Computed values

Crystal & Symmetry & Case & Method & Remark & Volume difference relative to the pure host [Å³ per solute atom] \\
\hline
CaZnGe & P63/mmc & dilute Te solute & r2SCAN & it replaces Ge & 11.7 \\